{"formula": "CoCs₂S₂", "sg": "Ibam, No. 72", "xc": "PET-OMat-S (machine-learned potential)", "conventional cell volume [Å³]": 644.7, "number of formula units Z": 4}
{"formula": "NPSc₂", "sg": "P4/mmm, No. 123", "xc": "PBEsol", "unit cell volume [Å³]": 59.25, "number of atoms in the cell": 4, "volume per atom [Å³]": 14.81}
{"formula": "CoNi₃S₄", "sg": "P-43m, No. 215", "xc": "BEEF-vdW", "volume of the conventional unit cell [Å³]": 137.5, "number of atoms in the cell": 8}
{"formula": "AuO₄Ta", "sg": "Cmmm, No. 65", "xc": "r2SCAN", "unit cell volume [Å³]": 168.1, "number of atoms in the cell": 12}
{"formula": "AsPdRh", "sg": "P4/nmm, No. 129", "xc": "PET-OMat-S (machine-learned potential)", "unit-cell volume (Z = 2) [Å³]": 95.36}
{"formula": "F₆PRh", "sg": "R-3, No. 148", "xc": "WC", "cell volume (hexagonal axes, Z = 3) [Å³]": 311.9}
{"formula": "Cu₃Sc₄Zn", "sg": "P4/mmm, No. 123", "xc": "r2SCAN", "unit cell volume [Å³]": 139.0, "number of atoms in the cell": 8}
{"formula": "Hf5Sn3", "sg": "P63/mcm", "xc": "HSE06+D3", "unit cell volume [Å³]": 334.7, "number of atoms in the cell": 16, "volume per atom [Å³]": 20.92}
{"formula": "Au₂PdV₂", "sg": "C2/m, No. 12", "xc": "r2SCAN", "unit cell volume (10 atoms) [Å³]": 157.8}
{"formula": "F₆HfNaRb", "sg": "P-1, No. 2", "xc": "LDA", "unit cell volume [Å³]": 240.5, "number of atoms in the cell": 18}
{"formula": "InN₂Sc", "sg": "R3m, No. 160", "xc": "PBE", "unit-cell volume (hexagonal axes) [Å³]": 184.0, "number of formula units Z": 3, "volume per atom [Å³]": 15.33}
{"formula": "Mn5FeGe2", "sg": "P-4m2", "xc": "r2SCAN+rVV10", "volume of the conventional unit cell (8 atoms) [Å³]": 102.7, "volume per atom [Å³]": 12.84}
{"formula": "Ga₂Mg", "sg": "I4/mmm, No. 139", "xc": "r2SCAN", "unit cell volume [Å³]": 109.5, "number of atoms in the cell": 6}
{"formula": "Zr2MoO4(PO4)2", "sg": "Pbcn", "xc": "r2SCAN+U", "unit cell volume [Å³]": 1074, "number of formula units Z": 4}
{"formula": "tetragonal germanium monoarsenide", "xc": "r2SCAN", "unit cell volume (Z = 2) [Å³]": 81.56}
{"formula": "CNVW", "sg": "Amm2, No. 38", "xc": "r2SCAN+SOC", "volume of the conventional unit cell [Å³]": 152.8, "number of atoms in the cell": 16}
{"formula": "ordered Zn₀.₈Cd₀.₂Se₀.₂Te₀.₈", "sg": "P4mm, No. 99", "xc": "PET-MAD-S 1.6 (machine-learned potential)", "conventional cell volume (10 atoms) [Å³]": 281.8, "volume per atom [Å³]": 28.18}
{"formula": "AsInLi", "sg": "P-3m1, No. 164", "xc": "r2SCAN", "unit cell volume (6 atoms) [Å³]": 137.1}
{"formula": "AsGaIn₅P₃Sb₂", "sg": "P1, No. 1", "xc": "PBEsol", "cell volume [Å³]": 332.4, "number of formula units Z": 1, "volume per atom [Å³]": 27.70}
{"formula": "AgAl", "sg": "P-6m2, No. 187", "xc": "SevenNet-0 (machine-learned potential)", "cell volume V [Å³]": 34.01, "number of atoms in the cell": 2}
{"formula": "LiMg6RhBe8Si16P32", "sg": "P1", "xc": "r2SCAN", "unit cell volume (Z = 1) [Å³]": 1185}
{"formula": "NiCo₂S₄ (nickel cobalt sulphide)", "sg": "Fd-3m, No. 227", "xc": "RPBE", "cell volume V (56 atoms) [Å³]": 835.1}
{"formula": "N₂O₂S₂Se", "sg": "C2/c, No. 15", "xc": "r2SCAN+D4", "unit cell volume [Å³]": 498.7, "number of formula units Z": 4}
{"formula": "HfSn₂", "sg": "Cmcm, No. 63", "xc": "optPBE-vdW", "volume of the conventional unit cell (12 atoms) [Å³]": 280.7}